First-principles data

PET-MAD-S 1.6 (machine-learned potential) gives tetragonal HfO2 (sheared by +1.8% between the [001] and [110] axes) a strain energy E_s of 0.228 meV per atom and a shearing stress of 0.312 GPa.